Task: estimate the r2SCAN+D4 result for the (210) surface of P4Se5 in Pna21.
Answer: surface energy 0.2 J/m²

Q: What does DFT (r2SCAN) give for the (011) surface of orthorhombic LaNi3In6 in Pmmn (terminated by La over In)?
A: The surface energy is 1.0 J/m².

Task: estimate the r2SCAN+rVV10 result for the (001) surface of monoclinic C5H3ClCuNS in P21/c (terminated by H over H, C (out of CH), C (out of CN), Cl (out of CSCl), C, C, CS (out of CSCl), N (out of CN), H (out of CH), Cu and H).
Answer: surface energy 0.2 J/m²

Task: estimate the r2SCAN+U result for the (10-11) surface of rhombohedral TiVO3 in R-3 (terminated by O over V).
Answer: surface energy 1.7 J/m²

Q: What does r2SCAN+rVV10 give for the (100) surface of TiSnO4 in Cmmm?
A: The surface energy is 1.5 J/m².

Task: estimate the DFT (r2SCAN) result for the (211) surface of tetragonal HfAu2 in I4/mmm.
Answer: surface energy 1.6 J/m²

Q: What does DFT (r2SCAN) give for the (10-11) surface of Bi6VO12 in R-3?
A: The surface energy is 0.1 J/m².

Task: estimate the r2SCAN+rVV10 result for the (001) surface of orthorhombic ZnGaSnSb3 in Imm2.
Answer: surface energy 0.6 J/m²

Task: estimate the DFT (r2SCAN) result for the (10-10) surface of hexagonal CaGe2 in P63mc (terminated by a half layer of Ge over CaGe).
Answer: surface energy 0.8 J/m²

Q: What does DFT (r2SCAN) give for the (010) surface of monoclinic Bi2MnScO6 in C2/c?
A: The surface energy is 0.9 J/m².

Q: What does PET-OMat-S (machine-learned potential) give for the (010) surface of IrRh2In3 in Cmmm (19.7 Å film)?
A: The surface energy is 1.1 J/m².

Task: estimate the hybrid DFT (HSE06) result for the (100) surface of tetragonal RaBe2P2 in I4/mmm (9.4 Å slab).
Answer: surface energy 0.9 J/m²

Q: What does DFT (r2SCAN) give for the (210) surface of tetragonal WTc in P42/mmc?
A: The surface energy is 3.1 J/m².

Task: estimate the r2SCAN+rVV10 result for the (010) surface of monoclinic SbAsS3 in P21/c.
Answer: surface energy 0.2 J/m²

Task: estimate the DFT (r2SCAN) result for the (01-1) surface of triclinic Na6GaNb3Si6O24 in P1.
Answer: surface energy 1.0 J/m²

Q: What does DFT (PBEsol) give for the (10-11) surface of rhombohedral Ru2Pt3 in R-3m (7.0 Å slab)?
A: The surface energy is 2.6 J/m².